Compound  Symmetry  System  Theory  Remark  Result
Be2TeSe  P-4m2  holes  HSE06+SOC  -  largest ratio of power factor to scattering time at room temperature with a thermopower of at least 100 μV/K in magnitude 3.6 ×10¹⁰ W/(m K² s); largest ratio of power factor to scattering time at 600 K with a thermopower of at least 100 μV/K in magnitude 19 ×10¹⁰ W/(m K² s); largest ratio of power factor to scattering time at 900 K with a thermopower of at least 100 μV/K in magnitude 41 ×10¹⁰ W/(m K² s)
RhNa2P2  P4/mbm  -  r²SCAN  -  ⟨V_Bader⟩(Na) 8.9 Å³; ⟨V_Bader⟩(Rh) 23.5 Å³; ⟨V_Bader⟩(P) 21.9 Å³
SnRuVTi  F-43m  (110)-oriented surface, 6.7 Å thick  r2SCAN+D3(BJ)  -  work function φ 4.3 eV
Sn2CuPd  P-3m1  -  r²SCAN  -  optical reflectivity R at 450 nm 71 %; optical reflectivity R at 550 nm 75 %; optical reflectivity R at 633 nm 71 %; optical reflectivity R at 650 nm 70 %
Ru4VSc3  R-3m  -0.75% (0001) biaxial strain  r²SCAN  -  ε⊥ (normal to the (0001) plane) 0.779 %
C3H6S  P2_1/c  under an applied pressure of 1.5 GPa  rVV10  -  cell parameter along the c axis 9.750 Å; density ρ 1.391 g/cm^3; average nearest-neighbor distance ⟨dNN⟩ 1.154 Å; minimum first-shell coordination distance d_min of C 1.097 Å; distance from C to its farthest first-shell neighbor 1.107 Å; volume change -10.13 %
InZnCsI4  P2_1/m  -  r2SCAN+rVV10  -  principal EFG component Vzz at the Cs site 3.04 ×10²¹ V/m²; EFG asymmetry parameter η at the Cs site 0.48; absolute value of eQV_zz/h at the cesium nucleus 0.252 MHz; position of the highest-frequency peak in the cesium NQR spectrum 0.053 MHz; principal EFG component Vzz at the Zn site 0.60 ×10²¹ V/m²; EFG asymmetry parameter η at the Zn site 0.35
C8H4CuN4NiS4  P4_2/mmc  for T = 300 K  r2SCAN+rVV10  -  cubic-to-harmonic force ratio in percent at classical thermal displacements 12; four-phonon scattering as a percentage of all scattering of heat-carrying phonons 17
AlN  -  Al migration by the vacancy mechanism, wurtzite, charge -3  HSE  not checked against measurements  Em (shortest jump, 3.07 Å) 2.47 eV
Al5Ga2As2Sb5  R3m  -1.2% [0001] uniaxial strain  GGA-PBEsol  -  lowest ω_opt(Γ) (< 0 if imaginary) 28.93 cm-1
AlAg6Mg5  C2/m  Mg_Ag^× (next to 6 Ag, 2 Al and 6 Mg), vs. pure elements, 24 atoms/cell  DFT-LDA  doubtful: it includes the strain energy of another functional's geometry  formation energy E_f 0.4 eV
RuCoCsCl6  C2  -  r2SCAN+U+rVV10  -  effective mass of electrons normal to the (100) plane 11 m0